Simulation summary

At the r2SCAN+U level, MgCdNp2O8 (Cmmm) shows a field gradient Vzz (Mg) of 0.59 ×10²¹ V/m², a field gradient's asymmetry (Mg) of 0.87, a quadrupole coupling size (Mg) of 2.84 MHz, a highest NQR line (Mg) of 0.768 MHz, a field gradient Vzz (Cd) of -8.73 ×10²¹ V/m² and a field gradient's asymmetry (Cd) of 0.91.
According to HSE06+D3(BJ), Al4 Br1 Cl1 I2 Se4 (P1) (on the lattice of Al4Te4BrClI2) has a theoretical band gap of 2.72 eV.
At the HSE06 hybrid DFT level, C2H7B7P2ICl (P21/c) shows a theoretical least direct gap of 4.39 eV.
According to HSE06 hybrid DFT, K3 O7 Si2 V1 (Cmcm) has a theoretical band gap of 3.10 eV.
At the r2SCAN meta-GGA level, a dilute Au impurity in C54 TiGe2 (remark: it replaces Ge) shows a heat of solution at saturation of 0.88 eV and a change of volume of 6.0 Å³ per solute atom.
According to r2SCAN+rVV10, Li2S·5H2O (Cmcm) has a theoretical least direct gap of 4.55 eV.
According to GW (G0W0 from r2SCAN), Bi substituting for As in CsH6AsC2Se2 (C2/c) (1 in 4) has a theoretical widest gap near the Fermi level of 3.980 eV and a theoretical gap between filled and empty levels of 3.980 eV.
According to r2SCAN with HSE06 band edges, a Zn_i center in O3 Sr2 Zn1 (Pnma) (in the growth that favours it most) (remark: further charges may be stable) has a formation energy with Fermi level in mid gap of 2.52 eV.
At the r2SCAN meta-GGA level, Nd3 Tl5 (Cmcm) shows a width of hyperbolic range of 0.00 eV and a mean interband ε2 from 800 to 2500 nm of 39.
According to r2SCAN meta-GGA, Cu2 Ga1 Ge3 Sr2 (Amm2) has a volume of 20.7 Å³/atom.
At the r2SCAN meta-GGA level, F6 Ga1 Zn1 (R-3) shows a bulk modulus of 39 GPa.
According to HSE06 with spin–orbit coupling, Be1 P2 (C2/c) has a undoped Seebeck coefficient (900 K) of 34 μV/K.
According to Boltzmann equation in r2SCAN+rVV10, Cu1 In1 S4 Si1 (I-4) has a share of the lattice thermal conductivity that is tunnelling between modes at 300 K by the Boltzmann equation in r2SCAN of 1.12 %, a ratio of the best direction's lattice thermal conductivity to the worst's at 300 K by the Boltzmann equation in r2SCAN of 1.42, a lattice thermal conductivity in its worst direction at 300 K by the Boltzmann equation in r2SCAN of 6.89 W/(m K), a mean width of the phonons, as a share of their frequency, at 300 K by the Boltzmann equation in r2SCAN of 2.58 % and a mean lattice thermal conductivity at 300 K by the Boltzmann equation in r2SCAN of 7.85 W/(m K).
According to HSE06 hybrid DFT, Br6 Ge1 Sn2 (P-3m1) has a theoretical least direct gap of 2.44 eV, a theoretical band gap with spin-orbit coupling of 2.40 eV and a theoretical least direct gap with spin-orbit coupling of 2.40 eV.
At the r2SCAN meta-GGA level, Au1 Hf4 N2 P1 (P-6m2) shows a reflectance (450 nm) of 43 %, a reflectance (550 nm) of 57 %, a reflectance (633 nm) of 59 % and a reflectance (650 nm) of 59 %.
According to PBEsol, from the optical spectrum, Li6 Sr5 (Cmmm) (wavelength: 555, thickness: 10) has a plasma energy of the free electrons of 3.44 eV.